| Formula | Space group | Functional | Result |
|---|---|---|---|
| trigonal ordered In0.5Ga0.25Al0.25N | P3m1 | PET-MAD-S 1.6 (machine-learned potential) | cell volume (8 atoms) 105.4 Å³ |
| rhombohedral La3Mg2P2S2 | R-3m | r2SCAN+rVV10 | unit cell volume (hexagonal axes) 635.0 Å³; number of atoms in the cell 27; volume per atom 23.52 Å³ |
| B19 PtTi | - | r2SCAN | volume of the conventional unit cell 61.84 Å³; number of formula units Z 2 |
| rhombohedral Nb2AuC (niobium gold carbide) | R3m | optPBE-vdW | conventional cell volume (hexagonal axes, 12 atoms) 182.7 Å³ |
| Rb31Ga(BF4)2Br24Cl6 | Cmm2 | r2SCAN+rVV10 | cell volume (Z = 2) 5026 Å³ |
| tetragonal Mo2Ti3N5 (molybdenum titanium nitride) | I4/mmm | r2SCAN | cell volume V (20 atoms) 195.5 Å³; volume per atom 9.774 Å³ |
| hexagonal CdTe (cadmium telluride) | P63/mmc | LDA+SOC | unit cell volume (4 atoms) 106.7 Å³ |
| tetragonal BC2Sc3 | P4/mmm | r2SCAN | cell volume 82.44 Å³; number of atoms in the cell 6 |
| hexagonal CrRuAs (chromium ruthenium arsenide) | P-62m | PBE | unit cell volume 132.6 Å³; number of atoms in the cell 9; volume per atom 14.73 Å³ |
| cubic Sc-Ru compound ScRu2 | Fd-3m | MACE-MPA-0 (machine-learned potential) | unit cell volume (Z = 8) 397.9 Å³ |
| monoclinic GeKLaSe4 | P21 | r2SCAN | conventional cell volume 427.3 Å³; number of atoms in the cell 14 |
| tetragonal La5Ru2Sb (lanthanum ruthenium antimonide) | I4/mcm | r2SCAN | unit cell volume (32 atoms) 916.2 Å³ |
| orthorhombic FH2KNa2 | Amm2 | vdW-DF-cx | unit-cell volume (24 atoms) 399.7 Å³ |
| orthorhombic InGa3Sb4 (indium gallium antimonide) | Amm2 | PBEsol | volume of the conventional unit cell 481.6 Å³; number of formula units Z 2 |
| HfZr3N4 | Pmmm | optPBE-vdW | unit cell volume 97.03 Å³; number of formula units Z 1 |
| triclinic N4S3SeSr10 | P1 | r2SCAN | unit cell volume 459.1 Å³; number of formula units Z 1; volume per atom 25.51 Å³ |
| rhombohedral LuInGa2O6 (lutetium indium gallium oxide) | R3 | revPBE | cell volume (hexagonal axes, Z = 3) 365.3 Å³; volume per atom 12.18 Å³ |
| rhombohedral Zn3MoO6 (zinc molybdenum oxide) | R-3 | PBEsol | cell volume V (hexagonal axes, 60 atoms) 653.5 Å³; volume per atom 10.89 Å³ |
| hexagonal AlBN2 | P-6m2 | PBE+D4 | volume of the conventional unit cell (Z = 1) 47.70 Å³ |
| GeTiO4 | Cc | HSE06 | volume of the conventional unit cell (24 atoms) 514.4 Å³; volume per atom 21.43 Å³ |
| W2B | I4/mcm | PBE | cell volume 149.2 Å³; number of formula units Z 4 |
| hexagonal RbZnP (rubidium zinc phosphide) | P63/mmc | LAK | cell volume (6 atoms) 160.4 Å³ |
| trigonal PtS2 (platinum sulfide) | P-3m1 | PBE+D3(BJ) | volume of the unit cell 51.67 Å³; number of atoms in the cell 3 |
| tetragonal Ag2AsS4Tl | I-42m | r2SCAN | unit-cell volume 380.3 Å³; number of formula units Z 2 |